DFT results

When ThCr2Si2-type Co2SmP2 is calculated with DFT (r2SCAN), the nearest neighbours (Co–P) is 2.23 Å and the nearest neighbours (Sm–P) is 3.02 Å.